{"compound": "trifluorosulfonium tetrafluoroborate ((SF3)(BF4))", "space_group": "Pnma, no. 62", "system": "element: S, hole: whole", "method": "DFT-r2SCAN", "energy separation from the first inflection point to the first maximum [eV]": 0.4}